Computed values

Si3Ge/a-Sr0.8Al0.2O1.1 interface; r²SCAN with hybrid band edges (remark: a learned potential made the glass; this method failed its lab check); conduction band offset (Sr0.8Al0.2O1.1 minus Si3Ge) 1.481 eV; valence band offset (barrier for holes from Si3Ge into Sr0.8Al0.2O1.1) 2.576 eV
HfB2(10-11)/Cu2ZnSiTe4(103); r²SCAN+rVV10 with HSE06 band edges (remark: this method failed a lab check: a barrier's change between two metals on one substrate); electron barrier height 0.511 eV; hole barrier height 0.367 eV
4H-SiC/a-Al0.6Si0.4O0.38N0.88 interface; r²SCAN with hybrid band edges (remark: a learned potential made the glass; this method failed a lab check: barrier for electrons); conduction band offset (Al0.6Si0.4O0.38N0.88 minus 4H-SiC) 1.013 eV
Ni2B in contact with 6H-SiC(000-1); r²SCAN with HSE06 band edges (remark: this method failed its lab check); electron barrier height 1.41 eV; hole barrier height 1.50 eV